Al$_4$NAs$_3$ (Pmm2) / r2SCAN / volume of the unit cell (8 atoms): 151.9 Å³
CrB-type LaGa (Cmcm) / PET-MAD-S 1.6 (machine-learned potential) / unit cell volume: 222.6 Å³ / number of atoms in the cell: 8 / volume per atom: 27.82 Å³
Ba$_5$Ga (P4/mmm) / r2SCAN / volume of the unit cell (6 atoms): 331.1 Å³
Ti2FeRh2Sn2 (P-4m2) / r2SCAN / unit cell volume (Z = 1): 118.2 Å³
Cs2AcPuO6 (Fm-3m) / r2SCAN / cell volume (40 atoms): 744.0 Å³ / volume per atom: 18.60 Å³
ZnB₁₂C₂ (R3̄m) / PBEsol / unit cell volume (hexagonal axes, 45 atoms): 345.4 Å³
Ca$_3$Al$_2$Te$_6$ (R3) / PBEsol+D3 / volume of the conventional unit cell (hexagonal axes): 1166 Å³ / number of atoms in the cell: 33
Ba$_6$NO$_3$F$_2$ (C2/m) / r2SCAN / unit cell volume (Z = 2): 521.7 Å³ / volume per atom: 21.74 Å³
K$_2$InVCl$_6$ (P$\bar{1}$) / r2SCAN+U+rVV10 / cell volume V: 277.1 Å³ / number of atoms in the cell: 10
BNO4 (Pbcm) / r2SCAN+rVV10 / unit cell volume: 249.8 Å³ / number of atoms in the cell: 24 / volume per atom: 10.41 Å³
OsSbTe (P2$_1$/c) / r2SCAN / volume of the conventional unit cell: 269.8 Å³ / number of atoms in the cell: 12
K$_2$CaSn (Fm$\bar{3}$m) / r2SCAN+rVV10 / cell volume V: 583.8 Å³ / number of atoms in the cell: 16